Calculated properties

SOGGA run on Y6As3TeS2 (space group #12), neutral vacant sulfur site (VS), 36 atoms/cell finished: mean density of states in a window of roughly ±0.4 eV centred on EF = 0.356 states/eV per atom
HSE06 run on Ba2AgZn4Al3 (space group P-4m2), neutral Ag interstitial, 40-atom cell finished: mean density of states in a window of roughly ±0.4 eV centred on EF = 0.390 states/eV per atom
WC run on Co2ZrSi2 (space group I4/mmm) finished: mean density of states in a window of roughly ±0.4 eV centred on EF = 0.592 states/eV per atom
r²SCAN+D3(BJ) run on Ru3Nb2Y (space group #123) finished: mean density of states in a window of roughly ±0.4 eV centred on EF = 0.762 states/eV per atom
WC run on MgPdNiIn (space group F-43m) finished: mean density of states in a window of roughly ±0.4 eV centred on EF = 0.505 states/eV per atom
PBEsol+SOC run on α-tin, yttrium at a substitutional site (YSn), 1/32 substitution (remark: doubtful) finished: mean density of states in a window of roughly ±0.4 eV centred on EF = 0.223 states/eV per atom
HSE06 run on Pd5YMgP2 (space group #123), neutral vacant magnesium site (VMg), 36 atoms/cell finished: mean density of states in a window of roughly ±0.4 eV centred on EF = 0.194 states/eV per atom
r2SCAN run on V2RhPt5 (space group Pbam), Pd substituting for Pt (site 1 of 3), 1 in 20 (remark: doubtful) finished: mean density of states in a window of roughly ±0.4 eV centred on EF = 0.917 states/eV per atom, spin polarization near EF = 55.61 %, net spin magnetic moment per cell = 7.694 Bohr magnetons, maximum site-projected spin moment = 1.637 Bohr magnetons